Calculated properties

DFT (r2SCAN) gives cubic CdO2 (Pa-3) a bulk modulus of 126 GPa. DFT (r2SCAN) predicts that Zr6InAl (#123) has a colour CIELAB (L*) of 80, a colour CIELAB (a*) of -2, a colour CIELAB (b*) of 1 and a colour CIELAB (C*) of 2. DFT (r2SCAN) predicts that La2TiRh3As4 (P-4m2) has a bulk modulus of 128 GPa. DFT (r2SCAN) predicts that Mn6RhPt (#123) has a formation energy of -0.39 eV per atom. r²SCAN+U+rVV10 predicts that KHgFe2I8 (#2) has a sizes of spin moments (with spin-orbit coupling, Fe) of 3.63 μB. DFT-PBEsol gives Cu_Si⁰ (next to 6 Cu, 2 Hf and 1 Ti) in Hf2TiCu4Si4 (#12) (cell size N_atoms = 33) a density of states within about 0.4 eV of the Fermi level of 0.429 states/eV per atom. DFT (r2SCAN) predicts that Y2TiRuSi2 (#115) has an interband ε2 (3 eV) of 13 and an interband ε2 (5 eV) of 8.1. r²SCAN+rVV10 predicts that glassy In–Mg–W–O (25.6 at.% In, 7.3 at.% Mg, 5.4 at.% W and 61.8 at.% O) (remark: a learned potential made the glass) has a density of 6.52 g/cm³. r²SCAN+rVV10 gives C32H24N2O2 (#5) a calculated band gap of 2.27 eV. r²SCAN+rVV10 predicts that Ba2In5As5 (Pnma) (remark: without LO-TO splitting) has a highest zone-center phonon frequency of 213 cm⁻¹. DFT (r2SCAN) gives ZrCuInGa (#47) an elastic constant (C44) of 72.3 GPa, an elastic constant (C55) of 65.7 GPa and an elastic constant (C66) of 78.6 GPa. r²SCAN+U predicts that Ba3MnO5 (#140) (remark: has imaginary modes) has a most imaginary phonon frequency of -104 cm-1, a highest phonon frequency of 785 cm-1 and a highest longitudinal phonon frequency at gamma of 772 cm-1. DFT (r2SCAN) predicts that Zr2Ga3 (#43) has a mean on site force constant (Zr) of 154 N/m and a mean on site force constant (Ga) of 117 N/m. hybrid DFT (HSE06) predicts that LiMg2AlTe4 (#121) has a calculated band gap of 3.32 eV. r²SCAN with hybrid band edges gives a Ti0.9Ta0.1O2.05 gate dielectric on InAlAs2 (remark: a learned potential made the glass; this method failed its lab check) a hole barrier of 2.956 eV. hybrid DFT (HSE06) gives In3AlAs3Sb (Pmm2) a calculated smallest direct gap of 0.517 eV.